At the r2SCAN with spin–orbit coupling level, Aurivillius-phase BaBi2Nb2O9 shows an undoped Seebeck coefficient α at 900 K (scattering rate ∝ DOS) of -1030 μV K⁻¹.
At the HSE06 with spin–orbit coupling level, NbOI3 (space group C2) shows an undoped Seebeck coefficient α at 900 K (scattering rate ∝ DOS) of 787 μV K⁻¹.
According to r2SCAN with spin–orbit coupling, Ag2SnTe3 (space group Cmc21) (remark: The undoped crystal's own electrons and holes change the coefficient by 10 μV/K or more up to 10¹⁸ per cm³ at 300 K, up to 10¹⁹ at 600 K and up to 10²⁰ at 900 K, and the second set's often at heavier doping and lower temperature too. Those values, of which some even have their sign reversed, hang on the gap, and on giving electrons and holes the same relaxation time. r2SCAN usually makes a gap too narrow. HSE06 gives these bands a gap of 0.38 eV) has an undoped Seebeck coefficient α at 300 K (scattering rate ∝ DOS) of -161 μV K⁻¹, an undoped Seebeck coefficient α at 600 K (scattering rate ∝ DOS) of -97 μV K⁻¹ and an undoped Seebeck coefficient α at 900 K (scattering rate ∝ DOS) of -81 μV K⁻¹.
According to HSE06 with spin–orbit coupling, HfTi2Ni2Pd2As4 (space group Pm) has an undoped Seebeck coefficient α at 300 K (scattering rate ∝ DOS) of -4 μV K⁻¹, an undoped Seebeck coefficient α at 600 K (scattering rate ∝ DOS) of 1 μV K⁻¹ and an undoped Seebeck coefficient α at 900 K (scattering rate ∝ DOS) of 12 μV K⁻¹.